* CaNiIrGa2 (I-4m2), 193Ir Mössbauer spectrum: r2SCAN meta-GGA Ir Mössbauer shift δ (w.r.t. Ir metal) 0.07 mm/s
* orthorhombic Cr2Rh5Ir (Amm2), Mössbauer signal from 193Ir nuclei: r2SCAN meta-GGA Ir Mössbauer shift δ (w.r.t. Ir metal) 0.99 mm/s
* hexagonal Ba5In2Al2IrO13Cl (P6_3/mmc), Mössbauer signal from 193Ir nuclei: r2SCAN meta-GGA Ir Mössbauer shift δ (w.r.t. Ir metal) 0.12 mm/s
* Ir2O2F3 (C2/c), 193Ir Mössbauer spectrum: r2SCAN meta-GGA Ir Mössbauer shift δ (w.r.t. Ir metal) -2.01 mm/s
* hexagonal Zr3Ru2IrGa3 (P-62m), Mössbauer signal from 193Ir nuclei: r2SCAN meta-GGA Ir Mössbauer shift δ (w.r.t. Ir metal) 0.63 mm/s
* hexagonal IrPtZn4Ge2 (P-6m2), Mössbauer signal from 193Ir nuclei: r2SCAN meta-GGA Ir Mössbauer shift δ (w.r.t. Ir metal) -0.02 mm/s
* cubic Ti2NiIr (Fm-3m), Mössbauer signal from 193Ir nuclei: r2SCAN meta-GGA Ir Mössbauer shift δ (w.r.t. Ir metal) 2.61 mm/s, iridium quadrupole splitting Δ 0.00 mm/s
* Fe7Ir (Im-3m), 193Ir Mössbauer spectrum: r2SCAN meta-GGA Ir Mössbauer shift δ (w.r.t. Ir metal) 1.17 mm/s, iridium quadrupole splitting Δ 0.00 mm/s
* Hf2NiIr (P21/m), 193Ir Mössbauer spectrum: r2SCAN meta-GGA Ir Mössbauer shift δ (w.r.t. Ir metal) 2.41 mm/s
* orthorhombic Ti4Ru3Ir (Pmmm), Mössbauer signal from 193Ir nuclei: r2SCAN meta-GGA Ir Mössbauer shift δ (w.r.t. Ir metal) 1.47 mm/s
* tetragonal LaIrPdGe2 (P4/nmm), Mössbauer signal from 193Ir nuclei: r2SCAN meta-GGA Ir Mössbauer shift δ (w.r.t. Ir metal) 0.63 mm/s
* BaIrGa4 (Pmma), 193Ir Mössbauer spectrum: r2SCAN meta-GGA Ir Mössbauer shift δ (w.r.t. Ir metal) 0.20 mm/s
* orthorhombic SrIrGa4 (Cmcm), Mössbauer signal from 193Ir nuclei: r2SCAN meta-GGA Ir Mössbauer shift δ (w.r.t. Ir metal) 0.59 mm/s
* tetragonal YIr4Ge6 (I-42m), Mössbauer signal from 193Ir nuclei: r2SCAN meta-GGA Ir Mössbauer shift δ (w.r.t. Ir metal) -0.22 mm/s
* tetragonal HfTiCo2Ir2Zn2 (P-4m2), Mössbauer signal from 193Ir nuclei: r2SCAN meta-GGA Ir Mössbauer shift δ (w.r.t. Ir metal) 0.91 mm/s
* orthorhombic Zr3RhIr2 (Immm), Mössbauer signal from 193Ir nuclei: r2SCAN meta-GGA Ir Mössbauer shift δ (w.r.t. Ir metal) 2.27 mm/s
* orthorhombic Ir2NbSi (Cmcm), Mössbauer signal from 193Ir nuclei: r2SCAN meta-GGA Ir Mössbauer shift δ (w.r.t. Ir metal) 0.26 mm/s
* Hf2ZrIr (P4/mmm), 193Ir Mössbauer spectrum: r2SCAN meta-GGA Ir Mössbauer shift δ (w.r.t. Ir metal) 1.56 mm/s
* monoclinic Ir2Cu3Zn4 (C2/m), Mössbauer signal from 193Ir nuclei: r2SCAN meta-GGA Ir Mössbauer shift δ (w.r.t. Ir metal) -0.36 mm/s
* rhombohedral BaIr3Si7 (R-3c), Mössbauer signal from 193Ir nuclei: r2SCAN meta-GGA Ir Mössbauer shift δ (w.r.t. Ir metal) 0.23 mm/s
* monoclinic Y2Ir2Al3 (C2/m), Mössbauer signal from 193Ir nuclei: r2SCAN meta-GGA Ir Mössbauer shift δ (w.r.t. Ir metal) 1.11 mm/s
* tetragonal Co5Ir4 (I4/mmm), Mössbauer signal from 193Ir nuclei: r2SCAN meta-GGA Ir Mössbauer shift δ (w.r.t. Ir metal) 0.39 mm/s
* Zr2IrPt3Si4 (P-4m2), 193Ir Mössbauer spectrum: r2SCAN meta-GGA Ir Mössbauer shift δ (w.r.t. Ir metal) -0.18 mm/s
* tetragonal Nb2RuIr (P4/mmm), Mössbauer signal from 193Ir nuclei: r2SCAN meta-GGA Ir Mössbauer shift δ (w.r.t. Ir metal) 1.47 mm/s
* rhombohedral Rb2La2IrO7 (R-3c), Mössbauer signal from 193Ir nuclei: r2SCAN meta-GGA Ir Mössbauer shift δ (w.r.t. Ir metal) 1.03 mm/s
* orthorhombic Ni4IrZn3 (Pmma), Mössbauer signal from 193Ir nuclei: r2SCAN meta-GGA Ir Mössbauer shift δ (w.r.t. Ir metal) 0.59 mm/s
* monoclinic La2Ir2Ge (C2/c), Mössbauer signal from 193Ir nuclei: r2SCAN meta-GGA Ir Mössbauer shift δ (w.r.t. Ir metal) 1.31 mm/s
* orthorhombic Ni3Ir (Pmmn), Mössbauer signal from 193Ir nuclei: r2SCAN meta-GGA Ir Mössbauer shift δ (w.r.t. Ir metal) 0.71 mm/s